## Ti2Cr2GaS8 (Imm2)
DFT (r2SCAN) results
formation energy per atom: -1.24 eV per atom

## K2NiCO7P (P2_1/m)
hybrid DFT (HSE06) results
calculated E_g: 1.48 eV

## NpCr2Na3Se6 (C2/m)
DFT (r2SCAN) results
m_e* (2° from [101]): 1.0 m0
m_e* along b: 1.9 m0
m_e* (3° from [10−1]): 3.3 m0

## VNbTi2O8 (P2/m)
AM05 results
electronic density of states near the Fermi level (within about 0.4 eV): 0.368 states/eV per atom
spin polarisation of the electronic states near the Fermi level: 67.80 %
max. atomic spin moment m_s: 1.465 Bohr magnetons